[r²SCAN] La2Pt4SnSb3 (space group P-4m2, tetragonal): optical reflectivity R at 450 nm = 44 %, optical reflectivity R at 550 nm = 51 %, optical reflectivity R at 633 nm = 49 %, optical reflectivity R at 650 nm = 48 %
[r²SCAN] Cu5Au6Al (space group P2/m, monoclinic): optical reflectivity R at 450 nm = 51 %, optical reflectivity R at 550 nm = 66 %, optical reflectivity R at 633 nm = 77 %, optical reflectivity R at 650 nm = 80 %
[r²SCAN] HfTiRh2 (space group Fm-3m): optical reflectivity R at 450 nm = 37 %, optical reflectivity R at 550 nm = 32 %, optical reflectivity R at 633 nm = 39 %, optical reflectivity R at 650 nm = 42 %
[r²SCAN] Ce4O4S3 (space group Pbam, orthorhombic): optical reflectivity R at 450 nm = 29 %, optical reflectivity R at 550 nm = 29 %, optical reflectivity R at 633 nm = 28 %, optical reflectivity R at 650 nm = 27 %
[r²SCAN] NdMo6Se8 (space group R-3): optical reflectivity R at 450 nm = 43 %, optical reflectivity R at 550 nm = 42 %, optical reflectivity R at 633 nm = 43 %, optical reflectivity R at 650 nm = 43 %
[r²SCAN] Y2AgAl (space group Pmma, orthorhombic): optical reflectivity R at 450 nm = 49 %, optical reflectivity R at 550 nm = 53 %, optical reflectivity R at 633 nm = 54 %, optical reflectivity R at 650 nm = 54 %
[r2SCAN+U] K3Mn2O8 (space group R-3m, rhombohedral): optical reflectivity R at 450 nm = 15 %, optical reflectivity R at 550 nm = 24 %, optical reflectivity R at 633 nm = 19 %, optical reflectivity R at 650 nm = 18 %
[r2SCAN+rVV10] C16H4AgCl4N8 (space group I41/a, tetragonal): optical reflectivity R at 450 nm = 6 %, optical reflectivity R at 550 nm = 16 %, optical reflectivity R at 633 nm = 24 %, optical reflectivity R at 650 nm = 24 %
[r²SCAN] La6Ru2Ag (space group C2/m, monoclinic): optical reflectivity R at 450 nm = 55 %, optical reflectivity R at 550 nm = 56 %, optical reflectivity R at 633 nm = 55 %, optical reflectivity R at 650 nm = 55 %
[r²SCAN] dinickel boride (space group I4/mcm, tetragonal): optical reflectivity R at 450 nm = 60 %, optical reflectivity R at 550 nm = 53 %, optical reflectivity R at 633 nm = 54 %, optical reflectivity R at 650 nm = 54 %
[r²SCAN] Mg2Au8In (space group Immm, orthorhombic): optical reflectivity R at 450 nm = 68 %, optical reflectivity R at 550 nm = 75 %, optical reflectivity R at 633 nm = 78 %, optical reflectivity R at 650 nm = 78 %
[r²SCAN] SrCaPdAg (space group Amm2, orthorhombic): optical reflectivity R at 450 nm = 49 %, optical reflectivity R at 550 nm = 58 %, optical reflectivity R at 633 nm = 62 %, optical reflectivity R at 650 nm = 62 %
[r²SCAN] Mg7Zn3 (space group C2/m, monoclinic): optical reflectivity R at 450 nm = 86 %, optical reflectivity R at 550 nm = 86 %, optical reflectivity R at 633 nm = 86 %, optical reflectivity R at 650 nm = 86 %
[r2SCAN+rVV10] Cs2AgSnCl6 (space group I4/mmm): optical reflectivity R at 450 nm = 13 %, optical reflectivity R at 550 nm = 17 %, optical reflectivity R at 633 nm = 14 %, optical reflectivity R at 650 nm = 13 %
[r²SCAN] Mg2Ir3Si (space group R-3m, rhombohedral): optical reflectivity R at 450 nm = 54 %, optical reflectivity R at 550 nm = 56 %, optical reflectivity R at 633 nm = 57 %, optical reflectivity R at 650 nm = 57 %
[r²SCAN] BaSn3 (space group R-3m, rhombohedral): optical reflectivity R at 450 nm = 63 %, optical reflectivity R at 550 nm = 61 %, optical reflectivity R at 633 nm = 60 %, optical reflectivity R at 650 nm = 60 %
[r²SCAN] Mo2Cr3C2 (space group C2/m, monoclinic): optical reflectivity R at 450 nm = 57 %, optical reflectivity R at 550 nm = 59 %, optical reflectivity R at 633 nm = 60 %, optical reflectivity R at 650 nm = 60 %
[r²SCAN] Nb2Co6B (space group Fm-3m, cubic): optical reflectivity R at 450 nm = 66 %, optical reflectivity R at 550 nm = 63 %, optical reflectivity R at 633 nm = 62 %, optical reflectivity R at 650 nm = 61 %
[r²SCAN] Ba3Au2Ga2 (space group Immm): optical reflectivity R at 450 nm = 45 %, optical reflectivity R at 550 nm = 51 %, optical reflectivity R at 633 nm = 59 %, optical reflectivity R at 650 nm = 60 %
[r²SCAN] BaSr2Ga2Ge2 (space group Immm, orthorhombic): optical reflectivity R at 450 nm = 44 %, optical reflectivity R at 550 nm = 43 %, optical reflectivity R at 633 nm = 40 %, optical reflectivity R at 650 nm = 41 %